Computed values

| Compound | Space group | Case | experiment | Theory | Result |
|---|---|---|---|---|---|
| RhF3 | R-3c | at 300 K | - | r²SCAN | median free path (heat carriers) 65 nm; median speed (heat carriers) 3.6 km/s; median lifetime (heat carriers) 16 ps |
| hP12-WB2 | - | - | - | B3LYP | elastic constant C33 691 GPa; elastic constant C44 217 GPa; elastic constant C66 234 GPa |
| W2CuAl5 | #115 | - | - | r²SCAN | mean energy of a set of vacancies 2.12 eV |
| WSe2 | P-6m2 | at 600 K | - | r²SCAN+rVV10 | median free path (heat carriers) 71 nm; median speed (heat carriers) 2.6 km/s; median lifetime (heat carriers) 24 ps |
| ordered Ge0.125Si0.875 | #1 | - | - | HSE06 | calculated least direct gap 1.43 eV |
| rock-salt YN | Fm-3m | +0.5% biaxial strain in the (001) plane | unstrained YN (Fm-3m): band gap 1.5 eV | HISS | calculated band gap 1.59 eV |
| VP2O7 | #15 | T/K = 600 | - | r²SCAN+U | median free path (heat carriers) 13 nm; median speed (heat carriers) 3.2 km/s; median lifetime (heat carriers) 4.1 ps |
| Co10AlB3 | #225 | - | - | r²SCAN | formation energy -0.14 eV per atom |